DFT results

zuktamrurite (iron diphosphide), p-type transport / r2SCAN+SOC (remark: The undoped crystal's own electrons and holes change the coefficient by 10 μV/K or more up to 10¹⁹ per cm³ at 600 K and up to 10²⁰ at 900 K, and the second set's often at heavier doping and lower temperature too. Those values, of which some even have their sign reversed, hang on the gap, and on giving electrons and holes the same relaxation time. r2SCAN usually makes a gap too narrow. HSE06 gives these bands a gap of 1.54 eV) / Seebeck coefficient (1e+18 cm⁻³ doping, 300 K): 722 uV/K / Seebeck coefficient (1e+19 cm⁻³ doping, 300 K): 524 uV/K / Seebeck coefficient (1e+20 cm⁻³ doping, 300 K): 330 uV/K / Seebeck coefficient (1e+21 cm⁻³ doping, 300 K): 160 uV/K
KSn2(PO4)3 in R-3, conduction electrons / HSE06+SOC / Seebeck coefficient (1e+18 cm⁻³ doping, 300 K): -410 uV/K / Seebeck coefficient (1e+19 cm⁻³ doping, 300 K): -219 uV/K / Seebeck coefficient (1e+20 cm⁻³ doping, 300 K): -72 uV/K
ZnGeSe2 in P3m1, conduction electrons / r2SCAN+SOC / Seebeck coefficient (1e+18 cm⁻³ doping, 300 K): -418 uV/K / Seebeck coefficient (1e+19 cm⁻³ doping, 300 K): -228 uV/K / Seebeck coefficient (1e+20 cm⁻³ doping, 300 K): -106 uV/K / Seebeck coefficient (1e+21 cm⁻³ doping, 300 K): -50 uV/K
strontium tungstate (SrWO4) in P4/nbm, p-type transport / HSE06+SOC / Seebeck coefficient (1e+18 cm⁻³ doping, 300 K): 796 uV/K / Seebeck coefficient (1e+19 cm⁻³ doping, 300 K): 597 uV/K / Seebeck coefficient (1e+20 cm⁻³ doping, 300 K): 400 uV/K / Seebeck coefficient (1e+21 cm⁻³ doping, 300 K): 208 uV/K